formula	space group	functional	result
tetragonal Ni4AuGa3	#123	r2SCAN	optical absorption per unit volume of a small spherical particle in water between 400 and 700 nm 23 μm²/μm³; optical absorption per unit volume of a small spherical particle in water between 700 and 1350 nm 6.2 μm²/μm³
Mg2Hf2Pt3	R-3m	r2SCAN	volume per atom 18.9 Å³/atom